[DFT (r2SCAN)] SrS₃O₉ (P2₁): electronic contribution to the dielectric constant = 2.49, optical index n = 1.58, birefringence Δn = 0.068, normal-incidence reflectivity from ε∞ = 0.050, electronic contribution to the polarizability = 15.2 Å³ per formula unit, highest polar LO phonon frequency = 1334 cm-1
[DFT (r2SCAN)] IrFe (C2/m), 193Ir Mössbauer spectrum: isomer shift (IS) at the Ir site relative to Ir metal = 0.66 mm/s
[r2SCAN+rVV10] C₁₃H₁₈N₄O₃S (P1̄): Bader partial charge averaged over C sites = 0.44 e, Bader partial charge averaged over H sites = 0.13 e, Bader partial charge averaged over O sites = -1.21 e, Bader partial charge averaged over N sites = -1.08 e, Bader partial charge averaged over S sites = -0.06 e
[r2SCAN+rVV10] NpCuBaSe₃ (P2₁/m): occupation n_5p per Ba atom = 6.0, normalized first moment of the occupied Ba 5p projected density of states about the VBM = -13.85 eV, occupation n_3d per Cu atom = 9.8, normalized first moment of the occupied Cu 3d projected density of states about the VBM = -2.63 eV, occupation n_6d per Np atom = 2.1, occupation n_5f per Np atom = 4.2
[DFT (LDA)] InLa₃S (Pm3̄m): isotropic Poisson ratio (VRH) = 0.297, polycrystalline longitudinal elastic wave velocity vl = 4.048 km s⁻¹, transverse elastic wave velocity in the polycrystal = 2.174 km s⁻¹, θD from the mean sound velocity = 229.3 K
[DFT (r2SCAN)] Al₅Co₂Hf (114) (I4/mmm): E_surf = 1.92 J/m^2
[r2SCAN+rVV10] C7H7N2O8Pr (P-1): rigid-layer exfoliation energy = 42.8 meV/Å², interlayer d-spacing of the bulk = 6.18 angstrom, shortest interatomic distance between layers = 1.72 angstrom
[DFT (r2SCAN)] Ir₃Te₂Se₄ (C2/m): ε2^inter(0.5 eV) = 0.36, ε2^inter(0.75 eV) = 9.6, ε2^inter(1 eV) = 19, ε2^inter(1.25 eV) = 15, ε2^inter(1.5 eV) = 13, ε2^inter(2 eV) = 12
[DFT (r2SCAN)] RhRuTa₂ (C2/m): Bader partial charge averaged over Ta sites = 1.11 e, Bader partial charge averaged over Ru sites = -1.18 e, Bader partial charge averaged over Rh sites = -1.04 e
[hybrid DFT (HSE06)] ordered SnSe₀.₅S₀.₅ (R3̄m): computed electronic band gap = 0.00 eV
[HSE06+SOC] Hg₂Ag₂BaO₄ (P4/nbm), electron transport: (S²σ/τ)_max at T = 300 K = 2.3 ×10¹⁰ W/(m K² s), (S²σ/τ)_max at T = 600 K = 6.9 ×10¹⁰ W/(m K² s), (S²σ/τ)_max at T = 900 K = 13 ×10¹⁰ W/(m K² s)
[r2SCAN+U] Sr2BiFeO6 (P21/c): mean on-site force constant Φii of Sr = 107 N/m, mean on-site force constant Φii of Bi = 467 N/m, mean on-site force constant Φii of Fe = 209 N/m, mean on-site force constant Φii of O = 145 N/m